According to r²SCAN, a random solid solution of Al₁.₂₅Y₀.₇₅O₃ [R3̄c, rhombohedral] (remark: The cell didn't keep the structure that is given, since its atoms moved up to 1.3 Å from their sites, so its values are those of a distorted form) has a volume per atom of 11 A^3/atom.

At the HSE06 level, tetragonal Ga₅CuHf [P4/mmm, tetragonal] shows a volume per atom of 17 A^3/atom.